When Rb2HgZnP2 (P-6m2) is calculated with r2SCAN+rVV10, the E_form is -0.43 eV atom⁻¹.
We ran DFT (LDA) on ordered Hf₀.₂₅Zr₀.₂₅Ti₀.₅N (P4/mmm) and found that its N(E) within ~0.2 eV of E_F is 0.397 states/eV per atom.
When As(Ge) (site 4 of 5) in PbGe₇ (Pmm2) (substitution level 1/28) is calculated with PET-MAD-S 1.6 (machine-learned potential), the substitution energy is 0.04 eV.
When Ni2Ga5 (R-3m) (no spin) is calculated with DFT (r2SCAN), the ρ_calc is 7.21 g/cc, the cohesion energy is 3.58 eV atom⁻¹ and the electronic DOS g(E_F) is 0.34 per eV per atom.
We ran DFT (r2SCAN) on CsTlOF₂ (P4/mmm) and found that its net spin moment is 0.00 μB/atom.
When a neutral As vacancy in Al2PAs (P-4m2) (64-atom cell) is calculated with DFT (PBEsol) (remark: doubtful: the moment doesn't fit the electron count, so bands are partly filled on this k-mesh), the theoretical widest gap in the density of states around E_F is 0.516 eV and the theoretical energy gap between occupied and unoccupied states is 0.000 eV.
We ran DFT (r2SCAN) on Pt₂InSb (P6̄m2) and found that its theoretical E_g is 0.00 eV.
We ran r2SCAN+rVV10 on the (130) BaMg₂Pt surface (Cmcm) and found that its surface energy per unit area is 0.79 J/m^2.
We ran DFT (PBE) on GdHgCd (P63/mmc) and found that its maximum local moment m_max is 7.10 μ_B, its magnetic polarization J is 1.14 T, its magnitude of the spin polarization at the Fermi level is 4 % and its E(lowest non-FM order) − E(FM) is 7 meV per magnetic atom.
We ran DFT (LDA) on ordered BiI₁.₅Cl₁.₅ (C2) and found that its net spin moment is 0.00 μB/atom.
When CsCd4As3 (R-3m) is calculated with hybrid DFT (HSE06), the net spin moment is 0.00 μB/atom.
When CsGaO₂ (I4̄2d) is calculated with r2SCAN+U, the volume per atom is 17.8 Å3/atom.